Simulation summary

r²SCAN gives ZnIn2TiO6 (R3) an energy above the convex hull of 49 meV atom⁻¹, an energy of cohesion of 5.01 eV/atom and a crystallographic density Dx of 6.30 g/cm^3.

r²SCAN+rVV10 predicts that C12H14CaN2O8 (C2/m) has a conduction-band effective mass along a of 5.1 m₀.